Simulation summary

- Sc2Pt3Si2 (space group Pbam): r²SCAN net spin moment 0.0 μB/atom
- CaNpCl6 (space group R-3): r2SCAN+rVV10 shifted to the HSE06 gap direct absorption onset at α = 1 μm⁻¹ 3.61 eV, theoretical absorption edge offset above Eg 0.11 eV, direct absorption onset at α = 10 μm⁻¹ 4.66 eV, linear absorption coefficient (direct transitions, 589 nm) 0.00 per μm, maximum theoretical PV efficiency for a 0.5-micrometer-thick absorber (direct absorption only) 0.6 %
- AgZn2InS4 (space group I-42m): r²SCAN optical dielectric constant 5.99, vibrational part of the static dielectric constant 3.16, index of refraction 2.45, birefringence Δn 0.025, below-gap reflectance 0.176, αe 26.2 Å³ per formula unit
- LaScAu4Al2 (space group R-3m): r²SCAN σ_abs/V for a small spherical nanoparticle in water at λ = 400–700 nm 23 μm²/μm³, σ_abs/V for a small spherical nanoparticle in water at λ = 700–1350 nm 4.6 μm²/μm³
- Hf2MnFe (space group Fm-3m): r²SCAN reflectivity at 450 nm 44 %, reflectivity at 550 nm 37 %, reflectivity at 633 nm 38 %, reflectivity at 650 nm 41 %
- LaCN2Cl (space group P2_1/m), biaxially strained by -2.4% in the (001) plane: MACE-MPA-0 (machine-learned potential) energy relative to the unstrained structure 13.61 meV/atom, avg. in-plane stress (+ = tension) -5.784 GPa
- Ba2BiNbO6 (space group C2/m), uniaxial [001] strain of +1.6%: GGA-PBEsol (remark: without LO-TO splitting) highest phonon wavenumber at q = 0 (without LO–TO splitting) 731 cm⁻¹
- C17H16O3S (space group P-1): r2SCAN+rVV10 minimum carbon–hydrogen bond distance d_min 1.08 Å, minimum carbon–oxygen bond distance d_min 1.36 Å, first-neighbor distance r(C–C) 1.37 Å, minimum oxygen–sulfur bond distance d_min 1.44 Å
- Ag2AlGaGeO6 (space group C2): GGA-PBEsol V/N 12 A^3/atom
- BaAg3In3 (space group Pmmn): r²SCAN dip position in the reflection spectrum 520 nm, R_min at the reflectivity dip 59 %
- Ca3RuIn3Sn2 (space group P-62m): r²SCAN mass density 5.88 g/cm^3
- GaAl3O6 (space group P-1), native gallium interstitial (Ga_i), under the most favorable growth conditions for the defect: r2SCAN with HSE06 band edges (remark: further charges may be stable) E_f(q = +3, EF = E_VBM) -4.31 eV, E_f(q = +1, EF = E_VBM) 2.93 eV